DFT results

When the hafnium zirconium titanium oxide Hf2ZrTiO8 [I-42m, tetragonal] is calculated with PBEsol, the unit-cell volume is 258.0 Å³ and the number of formula units Z is 2.
When the Ag-Cu compound Ag3Cu2 [C2/m, monoclinic] is calculated with r²SCAN+SOC, the unit-cell volume is 150.0 Å³ and the number of atoms in the cell is 10.
When the sodium rhodium hydride Na2RhH3 [Immm, orthorhombic] is calculated with r²SCAN, the unit-cell volume is 138.7 Å³ and the number of formula units Z is 2.
When Mg2CdZn2Se5 [I-4m2] is calculated with r²SCAN, the unit-cell volume is 505.9 Å³ and the number of atoms in the cell is 20.
We ran r²SCAN on the copper aluminum chromium sulfide CuAl2Cr3S8 [R3m, rhombohedral] and found that its unit-cell volume (hexagonal axes) is 735.8 Å³ and its number of formula units Z is 3.
When Fe11Ni [P-6m2] is calculated with PBEsol (remark: doubtful), the unit-cell volume (12 atoms) is 118.8 Å³.
When Hf4Co2NiPd [Pmm2] is calculated with PBEsol, the unit-cell volume is 256.5 Å³ and the number of formula units Z is 2.
When the Sc-Au-Al compound Sc3Au4Al2 [C2/m, monoclinic] is calculated with r²SCAN, the unit-cell volume (18 atoms) is 333.5 Å³ and the volume per atom is 18.53 Å³.
We ran PBEsol on the Cr-Rh compound Cr3Rh4 [C2/m, monoclinic] and found that its unit-cell volume is 177.0 Å³ and its number of formula units Z is 2.
We ran PBEsol on the cobalt aluminum boride Co3Al2B2 [Cmmm, orthorhombic] and found that its unit-cell volume is 133.7 Å³ and its number of atoms in the cell is 14.
We ran PBEsol on the barium copper telluride BaCu4Te2 [Cmmm, orthorhombic] and found that its unit-cell volume is 285.2 Å³ and its number of atoms in the cell is 14.
We ran HSE06 on Ba2N2Br [C2/c] and found that its unit-cell volume is 502.5 Å³, its number of formula units Z is 4 and its volume per atom is 25.12 Å³.
When the bismuth manganese sulfide Bi2MnS4 [Fd-3m, cubic] is calculated with r²SCAN+rVV10, the unit-cell volume is 1415 Å³, the number of formula units Z is 8 and the volume per atom is 25.27 Å³.
When In4Al2N3Sb3 [P3m1, trigonal] is calculated with PBEsol, the unit-cell volume is 242.4 Å³, the number of atoms in the cell is 12 and the volume per atom is 20.20 Å³.
When Ca4Ni2RuC5 [C2/m] is calculated with r²SCAN, the unit-cell volume is 385.2 Å³, the number of formula units Z is 2 and the volume per atom is 16.05 Å³.
We ran r²SCAN+rVV10 on NpPd2Sb [Pnma] and found that its unit-cell volume (Z = 4) is 325.4 Å³.
We ran r²SCAN on the Li-Sr-Tl compound Li2Sr3Tl [P-3m1, trigonal] and found that its unit-cell volume is 426.5 Å³ and its number of atoms in the cell is 12.
When Bi6Mg16O25 [C2/m] is calculated with r²SCAN+U, the unit-cell volume is 1120 Å³ and the number of formula units Z is 2.
When PdCu6Ge [P-6m2] is calculated with MS1, the unit-cell volume (8 atoms) is 97.09 Å³.
We ran r²SCAN on Ba3Nb6Si4O26 [P31m, trigonal] and found that its unit-cell volume (Z = 1) is 551.9 Å³.
We ran PBEsol on the Pd-Tl compound PdTl2 [I4/mcm, tetragonal] and found that its unit-cell volume is 260.2 Å³ and its number of atoms in the cell is 12.
When GeSi3 [P-4m2] is calculated with r²SCAN, the unit-cell volume (4 atoms) is 82.88 Å³.
We ran SevenNet-0 (machine-learned potential) on SnSi3O8 [C2, monoclinic] and found that its unit-cell volume (24 atoms) is 396.7 Å³ and its volume per atom is 16.53 Å³.
When the tantalum oxide Ta2O5 [Pmm2, orthorhombic] is calculated with r²SCAN, the unit-cell volume is 174.5 Å³ and the number of atoms in the cell is 14.